Computed values

r2SCAN with HSE06 band edges predicts that lanthanum-site magnesium in LaSb3O9 (Cmcm, No. 63) (remark: further charges may be stable) has a zero phonon line (electron capture at charge 0) of 2.54 eV, a relaxation energy (electron capture at charge 0) of 1.20 eV, a mean phonon energy (electron capture at charge 0) of 63 meV, a lower bound on the Huang Rhys factor (electron capture at charge 0) of 19.1, a classical barrier to nonradiative capture (electron capture at charge 0) of 0.38 eV and an emission peak if radiative (electron capture at charge 0) of 1.34 eV. r2SCAN with HSE06 band edges gives oxygen-site carbon in Mg3WO6 (R-3, No. 148) (on the 18f position with (x, y, z) = (0.02, 0.19, 0.89)) (remark: further charges may be stable) a zero phonon line (hole capture at charge +1) of 2.88 eV, a relaxation energy (hole capture at charge +1) of 1.25 eV, a mean phonon energy (hole capture at charge +1) of 91 meV, a lower bound on the Huang Rhys factor (hole capture at charge +1) of 13.7 and an emission peak if radiative (hole capture at charge +1) of 1.63 eV.